Simulation summary

ScPTe [P4/nmm] by HSE06 → unit cell volume 138.2 Å³, number of atoms in the cell 6, volume per atom 23.03 Å³
AgMn₂TlO₄ [P6₃/mmc] by PBE+U → unit cell volume 225.4 Å³, number of formula units Z 2
In₂GaAs₃ [I4̄m2] by PBE+D3(BJ) → unit cell volume (Z = 2) 318.8 Å³
In₂Al₃P₂As₃ [R3m] by MACE-MPA-0+D3(BJ) (machine-learned potential) → unit cell volume (hexagonal axes, 30 atoms) 710.9 Å³